Computed values

Compound; Space group; Theory; Remark; Result
hcp cadmium; -; PET-OMat-S (machine-learned potential); doubtful: it relaxed to a cell whose proportions differ from the given one's by over 8%; unit-cell volume (2 atoms) 45.34 Å³
ordered Sn0.5Ge0.5Te2; P-42c; HISS; doubtful: it relaxed to a cell whose proportions differ from the given one's by over 8%; unit-cell volume (12 atoms) 441.5 Å³
SrPd2AsP3; Imm2; DFT-PBEsol; -; "unit-cell volume 277.8 Å³; number of formula units Z 2"
Zr2Pd3AlCl2; I-4m2; PBE+D3(BJ); -; "unit-cell volume 318.7 Å³; number of atoms in the cell 16"